Simulation summary

Ba₄O₃(OH)₂ (space group P3̄m1) was studied in r²SCAN+rVV10, where its unit cell volume (Z = 1) equals 198.2 Å³ and its volume per atom equals 18.02 Å³.
Ni₄SiGe₃ (space group Pm) was studied in PBEsol, where its cell volume V equals 102.2 Å³, its number of formula units Z equals 1 and its volume per atom equals 12.78 Å³.